Calculated properties

DFT-PBEsol predicts that Mg3Hg2SeTe4 (Cm) has a cell volume V of 647.7 Å³ and a number of formula units Z of 2.

SevenNet-0 (machine-learned potential) predicts that LuAuSn (F-43m) has a unit-cell volume (12 atoms) of 295.2 Å³.

DFT-PBEsol gives TiZrF6 (Fm-3m, #225) (remark: not the ground state) a unit cell volume of 536.7 Å³, a number of formula units Z of 4 and a volume per atom of 16.77 Å³.

MACE-MPA-0 (machine-learned potential) predicts that gadolinium copper oxide (I4/mmm, #139) has a volume of the conventional unit cell (14 atoms) of 182.2 Å³.

DFT-r2SCAN gives Ca2ZnPN (P21/m) a unit cell volume (10 atoms) of 187.1 Å³.

r²SCAN+U gives MgFe2O9P2 (Pnma, #62) a conventional cell volume (Z = 4) of 636.7 Å³ and a volume per atom of 11.37 Å³.

PBEsol+D4 gives wurtzite indium monoantimonide a volume of the unit cell (Z = 2) of 135.6 Å³ and a volume per atom of 33.90 Å³.

MACE-MPA-0 (machine-learned potential) gives CuRu4 (I4/m, #87) a cell volume of 135.3 Å³ and a number of atoms in the cell of 10.

r²SCAN+rVV10 predicts that PaLiCsS3 (Cmcm, #63) has a unit-cell volume (Z = 4) of 655.4 Å³.

B3LYP predicts that MgCd2Zn3S6 (P3m1) has a unit cell volume (Z = 1) of 276.6 Å³.

r²SCANh gives Al2In2PSb3 (P-4m2, #115) a conventional cell volume of 236.7 Å³ and a number of formula units Z of 1.

DFT-r2SCAN gives NaKH2SeS (Pm, #6) a unit cell volume of 134.9 Å³ and a number of atoms in the cell of 6.

HSE06+D3 predicts that SiCl4 (I-42m) has a conventional cell volume of 316.0 Å³, a number of formula units Z of 2 and a volume per atom of 31.60 Å³.

DFT-PBEsol predicts that cubic perovskite calcium metastannate (Pm-3m, #221) has a cell volume V (Z = 1) of 65.12 Å³.

DFT-PBE predicts that Ba2BiTaO6 (C2/m) has a volume of the unit cell (Z = 2) of 321.5 Å³.

DFT-PBEsol gives Ga3Co (P4_2/mnm, #136) a unit cell volume of 242.1 Å³, a number of atoms in the cell of 16 and a volume per atom of 15.13 Å³.